First-principles data

Formula; Symmetry; Case; Functional; Long-wave refractive index by independent particles on HSE06's bands; Long-wave birefringence by independent particles on HSE06's bands
orthorhombic Zn₂WO₄; Imm2, No. 44; wavelength: 248; HSE06 with independent particles, at long wavelengths; 2.29; 0.567